First-principles data

We ran PBEsol on HSE06 bands on holes in HfSiO4 (I41/amd) (remark: Along at least one direction, the mobility isn't converged; The power factor isn't converged with the carriers' mesh of wavevectors) and found that its μ_drift (∥ a, 300 K) is 9.1 cm²/Vs and its drift mobility along the c axis at room temperature is 3.2 cm²/Vs.
When electrons in BN (F-43m) is calculated with PBEsol on HSE06 bands (remark: The power factor isn't converged with the carriers' mesh of wavevectors), the drift mobility μd at room temperature is 1500 cm²/Vs, the weighted mobility μw at room temperature is 1200 cm²/Vs, the carrier diffusion coefficient at room temperature is 39 cm²/s, the τm(300 K) is 310 fs, the percent of resistivity from LA and TA phonons (rounded to the nearest 5%) is 70 and the conductivity mass (300 K) is 0.37 m₀.
We ran PBEsol on HSE06 bands + spin-orbit coupling on negative charge carriers (e⁻) in MgMoN2 (P63/mmc, No. 194) and found that its drift mobility μd at room temperature is 170 cm²/Vs, its weighted mobility μw at room temperature is 790 cm²/Vs, its carrier diffusion coefficient at room temperature is 4.4 cm²/s, its τm(300 K) is 54 fs, its percent of resistivity from LA and TA phonons (rounded to the nearest 5%) is 5 and its conductivity mass (300 K) is 0.55 m₀.